First-principles data

Ru5Mo2W (Fmm2, no. 42) by r2SCAN => interband ε2 (3 eV) 31, interband ε2 (5 eV) 14
HfTiMoAl (P4mm) by r2SCAN => interband ε2 (3 eV) 23, interband ε2 (5 eV) 9.2
Ta4BP (P4/mcc, no. 124) by r2SCAN => interband ε2 (0.5 eV) 59, interband ε2 (0.75 eV) 47, interband ε2 (1 eV) 43, interband ε2 (1.25 eV) 37, interband ε2 (1.5 eV) 33, interband ε2 (2 eV) 24
PtIrNiHf (Pmmm, no. 47) by r2SCAN => interband ε2 (0.5 eV) 16, interband ε2 (0.75 eV) 21, interband ε2 (1 eV) 27, interband ε2 (1.25 eV) 27, interband ε2 (1.5 eV) 23, interband ε2 (2 eV) 24